According to MS-PBEl, ZrV2SiC4 in No. 156 has a unit cell volume of 97.76 Å³ and a number of atoms in the cell of 8.
At the PET-OMAD-S+D3(BJ) (machine-learned potential) level, Mg5S4Te in No. 160 shows a unit cell volume (hexagonal axes, 30 atoms) of 709.6 Å³.
According to PBE0, Zr4Pt4SnGeSi2 in No. 6 has a unit cell volume (12 atoms) of 235.4 Å³.
At the r²SCAN level, Ba2CdTeO6 in R-3 shows a unit cell volume (hexagonal axes, 30 atoms) of 440.1 Å³ and a volume per atom of 14.67 Å³.
At the PET-OMat-S+D3(BJ) (machine-learned potential) level, Cu2Sc2STe3 in C2 shows a unit cell volume (16 atoms) of 354.6 Å³ and a volume per atom of 22.16 Å³.
At the r²SCAN level, K3ClBr2 in No. 164 shows a unit cell volume of 206.1 Å³ and a number of atoms in the cell of 6.
At the r²SCAN level, BaSeO3 in Cc shows a unit cell volume (20 atoms) of 336.8 Å³.
According to r²SCAN, Lu4Co2Sn5 in No. 12 has a unit cell volume of 485.7 Å³ and a number of formula units Z of 2.
According to LDA, Zr3MoC2N2 in P-6m2 has a unit cell volume of 90.48 Å³ and a number of formula units Z of 1.
According to PBEsol, Ge5Sn in No. 156 has a unit cell volume of 149.0 Å³ and a number of formula units Z of 1.
According to r2SCAN+rVV10, Li2Sn(OH)6·2H2O in P21/c has a unit cell volume (42 atoms) of 326.8 Å³ and a volume per atom of 7.780 Å³.
At the r²SCAN level, Ca2ReTcO6 in P21/c shows a unit cell volume of 232.8 Å³ and a number of atoms in the cell of 20.
According to r2SCAN+rVV10, Ru2Mo2Si3Ge in No. 99 has a unit cell volume of 106.6 Å³ and a number of atoms in the cell of 8.
According to r2SCAN+SOC, Pd2Cd5Cu in No. 65 has a unit cell volume (Z = 2) of 279.4 Å³.
According to Tersoff (force field), CSi2 in No. 164 has a unit cell volume (6 atoms) of 76.68 Å³ and a volume per atom of 12.78 Å³.
At the PBEsol level, SrSc2S3O in Cmc21 shows a unit cell volume (28 atoms) of 529.7 Å³ and a volume per atom of 18.92 Å³.